When tetragonal Ag2Th2N2TeSe (P4/nmm, no. 129) is calculated with r2SCAN, the total spin moment is 0.00 μB per formula unit.
When Sc5As3 (Pnma) is calculated with r2SCAN, the total spin moment is 0.00 μB per formula unit.
When rhombohedral GeSe (R3m) is calculated with r2SCAN+rVV10, the total spin moment is 0.00 μB per formula unit.
We ran r2SCAN+rVV10 on rhombohedral CsNa2Au3As2 (R-3m, no. 166) and found that its total spin moment is 0.00 μB per formula unit.
We ran HISS on Au3CoNi2O6 (C2/m) (remark: not the ground state) and found that its total spin moment is 4.10 μB per formula unit.
When orthorhombic RbPaS3 (Cmcm, no. 63) is calculated with r2SCAN, the total spin moment is 0.00 μB per formula unit.
We ran r2SCAN on ScV6O8 (I-42m) and found that its total spin moment is 0.00 μB per formula unit.
When Li2Ni3O6 (C2/m) is calculated with r2SCAN+U, the total spin moment is 0.00 μB per formula unit.
We ran r2SCAN+rVV10 on tetragonal HgCdTe2 (P-4m2, no. 115) and found that its total spin moment is 0.00 μB per formula unit.
We ran r2SCAN on orthorhombic MnFe2Ga3 (Cmmm, no. 65) and found that its total spin moment is 0.00 μB per formula unit.
When CsAg (Pm-3m) is calculated with r2SCAN, the total spin moment is 0.00 μB per formula unit.
We ran r2SCAN on Na2SiH6 (P42/mnm) and found that its total spin moment is 0.00 μB per formula unit.